Calculations on Al₃Ga₃N₂P₃As (Cm) with r2SCAN meta-GGA yield a unit cell volume of 408.8 Å³ and a number of formula units Z of 2.
Calculations on ZrTi₃C₄ (Pm3̄m) with optB88-vdW yield a volume of the unit cell of 88.39 Å³ and a number of formula units Z of 1.
With r2SCAN meta-GGA, we obtain for BaLaW2ON5 (Cm) a cell volume V (20 atoms) of 271.0 Å³.
Calculations on Sc₃C₂Cl (P3̄m1) with r2SCAN meta-GGA yield a unit-cell volume of 90.18 Å³ and a number of atoms in the cell of 6.